Compound & Symmetry & Theory & Onset of direct absorption at 1 per μm [eV] & Calculated onset above band gap [eV] & Onset of direct absorption at 10 per μm [eV] & Direct absorption at 589 nm [per μm] & Efficiency of an ideal solar cell 0.5 μm thick by direct absorption [%] \\
\hline
KPbBrF$_2$ & Cmcm & r2SCAN shifted to the HSE06 gap & 5.35 & 0.16 & 5.46 & 0.00 & 0.0 \\
magnesium perchlorate & P2$_1$/c & r2SCAN shifted to the HSE06 gap & 8.66 & 0.79 & 9.05 & 0.00 & 0.0 \\
Rh2(SeO3)3 & P63/m & r2SCAN shifted to the HSE06 gap & 3.44 & 0.04 & 3.67 & 0.00 & 1.5 \\
manganese ferrocyanide & P-31m & r2SCAN shifted to the HSE06 gap & 5.06 & 0.17 & 5.23 & 0.00 & 0.0 \\
CsCrPuCl$_6$ & C2 & r2SCAN+U+rVV10 shifted to the HSE06 gap & 3.09 & 0.09 & 4.31 & 0.00 & 2.4 \\
BaPb$_2$GeCl$_8$ & P2/m & r2SCAN+rVV10 shifted to the HSE06 gap & 4.40 & 0.15 & 4.74 & 0.00 & 0.0 \\
Pb$_2$TeO$_5$ & C2/c & r2SCAN shifted to the HSE06 gap & 3.66 & 0.29 & 3.87 & 0.00 & 0.6 \\
C$_8$H$_{12}$CdN$_{10}$O$_2$ & Cc & r2SCAN+rVV10 shifted to the HSE06 gap & 5.76 & 0.07 & 5.77 & 0.00 & 0.0 \\
C$_{18}$H$_{10}$FeN$_6$Ni & Pnnm & r2SCAN+rVV10 shifted to the HSE06 gap & 3.38 & 0.09 & 3.66 & 0.00 & 1.7 \\
Rb$_2$BiHBr$_6$ & Cm & r2SCAN shifted to the HSE06 gap with spin–orbit coupling & 3.34 & 0.24 & 3.37 & 0.00 & 1.9 \\
C$_{15}$H$_{15}$ClCuN$_3$ & Cmc2$_1$ & r2SCAN+rVV10 shifted to the HSE06 gap & 3.32 & 0.00 & 3.37 & 0.00 & 2.1 \\
calcium stannate & C2/c & r2SCAN shifted to the HSE06 gap & 4.22 & 0.22 & 4.89 & 0.00 & 0.0 \\
RbPuSnBr$_6$ & P1 & r2SCAN+rVV10 shifted to the HSE06 gap & 4.56 & 1.35 & 5.32 & 0.00 & 0.6 \\
sodium tetrachlorocobaltate & Pnma & r2SCAN+U shifted to the HSE06 gap & 4.74 & 0.03 & 5.01 & 0.00 & 0.0 \\
Bi$_3$O$_4$F & C2/c & r2SCAN shifted to the HSE06 gap & 3.63 & 0.06 & 4.34 & 0.00 & 0.8 \\
ScCrO$_2$Br$_2$ & Pmm2 & r2SCAN+U+rVV10 shifted to the HSE06 gap & 3.19 & 0.24 & 4.25 & 0.00 & 2.6 \\
Ba$_2$La$_2$O$_5$ & Pnma & r2SCAN shifted to the HSE06 gap & 4.72 & 0.80 & 5.38 & 0.00 & 0.0 \\
SrNi$_2$(PO$_4$)$_2$·2H$_2$O & C2/m & r2SCAN+U shifted to the HSE06 gap & 5.77 & 0.21 & 6.39 & 0.00 & 0.0 \\
Li$_6$Zn$_3$(BO$_3$)$_4$ & P-1 & r2SCAN shifted to the HSE06 gap & 6.29 & 0.68 & 7.26 & 0.00 & 0.0 \\
K$_2$MnSi$_3$O$_8$ & P1 & r2SCAN+U shifted to the HSE06 gap & 5.28 & 1.23 & 7.68 & 0.00 & 0.0 \\
tricalcium uranate & R-3 & r2SCAN shifted to the HSE06 gap & 4.71 & 0.55 & 5.26 & 0.00 & 0.0 \\
Cs$_2$PuO$_3$ & Cmc2$_1$ & r2SCAN shifted to the HSE06 gap & 3.31 & 0.16 & 4.65 & 0.00 & 1.5 \\
CsSO$_3$Cl & P2$_1$/c & r2SCAN shifted to the HSE06 gap & 6.34 & 0.11 & 6.93 & 0.00 & 0.0 \\
AgInSiS$_4$ & I-4 & r2SCAN shifted to the HSE06 gap & 3.28 & 0.37 & 3.69 & 0.00 & 2.1 \\
GeO$_2$N & P2/m & r2SCAN+rVV10 shifted to the HSE06 gap & 5.32 & 0.11 & 6.14 & 0.00 & 0.0 \\
C$_{11}$H$_{11}$BrO$_2$ & P-1 & r2SCAN+rVV10 shifted to the HSE06 gap & 3.61 & 0.04 & 3.89 & 0.00 & 0.5 \\
SrVO$_2$(SeO$_3$)F & Pbca & r2SCAN shifted to the HSE06 gap & 4.52 & 0.03 & 4.66 & 0.00 & 0.0 \\
SrLaReN$_4$ & P2$_1$/m & r2SCAN shifted to the HSE06 gap & 3.44 & 0.14 & 3.86 & 0.00 & 1.6 \\
bismuth pyrotitanate & Ima2 & r2SCAN shifted to the HSE06 gap & 4.03 & 0.28 & 4.10 & 0.00 & 0.0 \\
NaCa$_2$PuO$_6$ & P2$_1$/c & r2SCAN shifted to the HSE06 gap & 3.51 & 0.20 & 3.69 & 0.00 & 1.2 \\
Rb$_4$BeO$_3$ & P-1 & r2SCAN shifted to the HSE06 gap & 3.59 & 0.45 & 5.09 & 0.00 & 0.9 \\
K5AtCl4 & R-3m & r2SCAN shifted to the HSE06 gap with spin–orbit coupling & 3.96 & 0.96 & 5.42 & 0.00 & 2.0 \\